Simulation summary

r²SCAN run on Cd3SeTe2 (Imm2) finished: unit cell volume (12 atoms) = 396.3 Å³
HSE06 run on RaPbSO6 (P312) finished: unit cell volume (Z = 1) = 135.3 Å³
PBEsol run on SrAcAlO4 (I4mm) finished: unit cell volume (Z = 2) = 183.3 Å³
PBEsol run on In3Ga2P2As3 (Imm2) finished: unit cell volume = 495.0 Å³, number of formula units Z = 2, volume per atom = 24.75 Å³
HSE06+D3 run on PTO (PbTiO3) (P21/m) finished: unit cell volume (10 atoms) = 137.1 Å³
r²SCAN run on LiNi2H3 (I4/mmm) finished: unit cell volume (12 atoms) = 75.12 Å³
PBEsol run on HfPdSi (Pnma) finished: unit cell volume (Z = 4) = 188.8 Å³
PET-OMat-S (machine-learned potential) run on Cs3ErV2O8 (P-3m1) finished: unit cell volume = 277.0 Å³, number of formula units Z = 1